DFT results

Pb2SeTe (R-3m) by r2SCAN+SOC (remark: doubtful: it includes the strain energy of another functional's geometry) -> E − E(Imma ordering) -13.79 meV per atom